Simulation summary

| Compound | Space group | Case | Method | Remark | 300 K mobility of holes in the loading direction [cm2/V·s] |
|---|---|---|---|---|---|
| AlBN2 | R3m, #160 | uniaxially strained by +0.8% along [0001] | PBEsol on HSE06 bands with spin–orbit coupling | doubtful | 11.13 |